DFT results

formula  space group  case  method  mean width of the phonons, as a share of their frequency, at 300 K by the Boltzmann equation in r2SCAN [%]
Rb2MgGeTe4  C2/c, #15  temperature: 300  Boltzmann equation in r2SCAN+rVV10  8.46
CuC4N2H4Cl2  C2/m, #12  -  Boltzmann equation in r2SCAN+rVV10  6.58
potassium thallium bromide (KTlBr4)  Pnna, #52  -  Boltzmann equation in r2SCAN+rVV10  12.89